DFT results

With MACE-MPA-0 (machine-learned potential), we obtain for Sc8AsP3Sb4 [I4/mmm] a cell volume V (32 atoms) of 721.5 Å³.
Calculations on Cs3AuGe4 [Pmmn] with MACE-MPA-0+D3(BJ) (machine-learned potential) yield a unit cell volume (Z = 2) of 575.0 Å³.
With r2SCAN+rVV10, we obtain for Na4Ca2TiAs4 (sodium calcium titanium arsenide) [Cc] a cell volume V (Z = 4) of 1106 Å³.
Calculations on intermetallic Ni3Pt [Imm2] with MACE-MPA-0 (machine-learned potential) yield a volume of the conventional unit cell (8 atoms) of 98.42 Å³.
Calculations on La2NbVO8 (lanthanum niobium vanadium oxide) [I-4m2] with r2SCAN yield a cell volume V of 380.2 Å³ and a number of formula units Z of 2.
With HSE06, we obtain for R-Nb2O5 [C2/m] a conventional cell volume (14 atoms) of 194.6 Å³.
Calculations on Pd3TiS4 [Pm-3n] with PBEsol yield a unit cell volume (Z = 2) of 273.1 Å³.
Calculations on BaSr2Np3N8 (barium strontium neptunium nitride) [R3m] with r2SCAN yield a conventional cell volume (hexagonal axes) of 753.5 Å³ and a number of formula units Z of 3.
Calculations on Ti2CrMn2C2 [I4/mmm] with PBEsol yield a unit cell volume (14 atoms) of 150.4 Å³.
With rVV10, we obtain for C14H12Cl6Si2 [P-1] (remark: doubtful: the cell isn't fully relaxed) a cell volume V (34 atoms) of 442.0 Å³.
Calculations on MnAlSn [I4mm] with MACE-MPA-0 (machine-learned potential) yield a unit cell volume of 101.8 Å³ and a number of atoms in the cell of 6.
Calculations on LiNbO3-type ZnSnO3 [R3c] with rigid-ion Morse (force field) yield a unit-cell volume (hexagonal axes, Z = 6) of 330.9 Å³.
With r2SCAN, we obtain for spinel trinickel tetraselenide a unit-cell volume (56 atoms) of 977.6 Å³.
Calculations on CsAu2As [P4/nmm] with r2SCAN yield a cell volume of 245.6 Å³ and a number of formula units Z of 2.
With r2SCAN, we obtain for Sm2Mo2C3 (samarium molybdenum carbide) [P2_1/c] a cell volume (Z = 4) of 431.5 Å³ and a volume per atom of 15.41 Å³.
With r2SCAN+rVV10, we obtain for HfTe2O8 [P2_1] a unit-cell volume of 256.7 Å³ and a number of formula units Z of 2.
With r2SCAN+D3(BJ), we obtain for VO2 (vanadium(IV) oxide) [P6_3/mmc] a conventional cell volume (6 atoms) of 61.62 Å³.
With PBEsol, we obtain for intermetallic Sr4HgPb2 [R-3m] a unit-cell volume (hexagonal axes, 21 atoms) of 765.8 Å³.
Calculations on intermetallic Sc2Pt3Ga5 [Cmc2_1] with r2SCAN yield a unit cell volume of 673.6 Å³, a number of atoms in the cell of 40 and a volume per atom of 16.84 Å³.
Calculations on ScLa2Al2 [Cmmm] with mBEEF (remark: doubtful: it relaxed to a cell whose proportions differ from the given one's by over 8%) yield a volume of the conventional unit cell (10 atoms) of 275.6 Å³ and a volume per atom of 27.56 Å³.
Calculations on PbHg3Te4 (lead mercury telluride) [P-43m] with MACE-MPA-0 (machine-learned potential) yield a unit cell volume of 321.3 Å³, a number of formula units Z of 1 and a volume per atom of 40.16 Å³.
With r2SCAN, we obtain for KNa3Cu4S4 [C2/m] a volume of the conventional unit cell of 447.8 Å³ and a number of formula units Z of 2.
With r2SCAN, we obtain for Sc3B (scandium boride) [Cmcm] a unit-cell volume of 308.3 Å³, a number of formula units Z of 4 and a volume per atom of 19.27 Å³.
With PET-OMat-S (machine-learned potential), we obtain for SrLaPt2As2 (strontium lanthanum platinum arsenide) [P-3m1] a volume of the unit cell (Z = 1) of 141.5 Å³.